DFT results

CaMg5Cu2 (Immm, No. 71) / DFT (r2SCAN) / volume of the unit cell: 345.0 Å³ / number of formula units Z: 2
MoRe3CN (P3m1, No. 156) / DFT (r2SCAN) / volume of the unit cell (6 atoms): 69.54 Å³
La3ZnAl (Cmcm, No. 63) / DFT (r2SCAN) / volume of the unit cell: 587.4 Å³ / number of atoms in the cell: 20
LiMgRhCl6 (P2/m, No. 10) / DFT (r2SCAN) / volume of the unit cell: 400.9 Å³ / number of atoms in the cell: 18 / volume per atom: 22.27 Å³
K2NaBiF6 (Fm-3m) / DFT (r2SCAN) / volume of the unit cell: 704.4 Å³ / number of formula units Z: 4
Ta3AsP2 (Fdd2, No. 43) / DFT (r2SCAN) / volume of the unit cell (Z = 8): 780.6 Å³ / volume per atom: 16.26 Å³
BaSrSi4 (P6/mmm, No. 191) / DFT (PBEsol) / volume of the unit cell (12 atoms): 277.0 Å³ / volume per atom: 23.08 Å³
CsCu2Ti2Te8 (Cm) / r²SCAN+rVV10 / volume of the unit cell: 796.1 Å³ / number of formula units Z: 2
Ti2BiSbAs2 (Cm) / HISS / volume of the unit cell (Z = 2): 231.4 Å³
Rb2SnClI5 (I4mm, No. 107) / DFT (PBE) / volume of the unit cell (18 atoms): 817.0 Å³
CdHgZn2S4 (I-4, No. 82) / DFT (r2SCAN) / volume of the unit cell: 358.0 Å³ / number of formula units Z: 2 / volume per atom: 22.38 Å³
Sc5Nb2O12 (C2/m, No. 12) / r²SCAN+D3(BJ) / volume of the unit cell: 435.2 Å³ / number of atoms in the cell: 38 / volume per atom: 11.45 Å³
CuInW2O8 (C2/c, No. 15) / DFT (r2SCAN) / volume of the unit cell (48 atoms): 555.4 Å³ / volume per atom: 11.57 Å³
ScAuIn5 (P4/mmm, No. 123) / DFT (PBEsol) / volume of the unit cell (Z = 1): 160.2 Å³
NaCuMnTe2 (R3m, No. 160) / DFT (r2SCAN) / volume of the unit cell (hexagonal axes): 771.0 Å³ / number of atoms in the cell: 30
ScCoRu (Cmcm, No. 63) / DFT (r2SCAN) / volume of the unit cell (24 atoms): 360.5 Å³ / volume per atom: 15.02 Å³
Mn4Ni4SnAs3 (I-42m, No. 121) / DFT (r2SCAN) / volume of the unit cell (Z = 2): 365.3 Å³
ZnPtO3 (R3c, No. 161) / B3PW91 / volume of the unit cell (hexagonal axes, Z = 6): 319.1 Å³
InSb (indium(III) antimonide) (R-3m, No. 166) / TM / volume of the unit cell (hexagonal axes, 6 atoms): 162.7 Å³
BaW7O9 (P4/mmm, No. 123) / PET-OMAD-S (machine-learned potential) / volume of the unit cell: 202.5 Å³ / number of formula units Z: 1 / volume per atom: 11.91 Å³
rhombohedral KNbO3 (R3m) / PET-OMAD-S (machine-learned potential) / volume of the unit cell (hexagonal axes, 15 atoms): 193.0 Å³
γ-ZrH (P42/mmc) / DFT (PBEsol) / volume of the unit cell: 50.79 Å³ / number of formula units Z: 2
Ta9Au2 (R-3m, No. 166) / DFT (r2SCAN) / volume of the unit cell (hexagonal axes): 586.7 Å³ / number of formula units Z: 3
TiTaC (P3m1) / PET-OMat-S (machine-learned potential) / volume of the unit cell: 40.65 Å³ / number of atoms in the cell: 3
PtSe2 (Pa-3) / hybrid DFT (HSE06) / volume of the unit cell (Z = 4): 232.2 Å³
Ca6VSO7 (F-43m, No. 216) / DFT (PBEsol) / volume of the unit cell: 893.8 Å³ / number of atoms in the cell: 60
NiZnGa4 (P4/mmm) / DFT (PBEsol) / volume of the unit cell (6 atoms): 92.76 Å³ / volume per atom: 15.46 Å³
Cd3AsClI2 (Pm, No. 6) / HSE12s / volume of the unit cell (7 atoms): 253.0 Å³
CsTi2As2H (P4/mmm, No. 123) / DFT (PBEsol) / volume of the unit cell: 126.6 Å³ / number of atoms in the cell: 6
Ge2Te (Cmcm) / r²SCAN+rVV10 / volume of the unit cell: 333.5 Å³ / number of atoms in the cell: 12
WRu4Al3 (P4/mmm, No. 123) / SCAN / volume of the unit cell (8 atoms): 107.9 Å³ / volume per atom: 13.49 Å³
Pb3GeSn2 (P3m1, No. 156) / DFT (PBEsol) / volume of the unit cell: 218.9 Å³ / number of formula units Z: 1